- Ba2ThZrO6 in C2/m: G0W0@r2SCAN complexity factor of the electrons by G0W0 1.2, electron mass by G0W0, in the lightest direction 0.42 mₑ, electron mass by G0W0, in the heaviest direction 1.58 mₑ, assured complexity factor of the electrons by G0W0 1.2, assured density-of-states mass of the electrons by G0W0 0.66 mₑ